formula; space group; functional; normalized volume derivative of the magnetic moment, (V/M)(dM/dV); B [GPa]
orthorhombic Ba2SrCu; Cmcm; r²SCAN+rVV10; -0.78; 12.9
tetragonal VWFe2; P4/mmm; r2SCAN meta-GGA; 2.28; 176